DFT results

| crystal | functional | remark | result |
|---|---|---|---|
| Pt(001) bonded to Ni2Si(210) | r2SCAN+rVV10 | this method failed its lab check | work of separation 4.11 J/m²; work of adhesion (at most twice the metal's surface energy) 4.11 J/m²; contact angle 50 degrees |
| R-3m Bi2Se3(0001) with a F-43m ZnSe(110) overlayer, coincidence cell 2 | r2SCAN+rVV10 | - | work of separation 0.199 J/m²; shortest distance across 3.37 Å; interface dipole -0.0351 eV |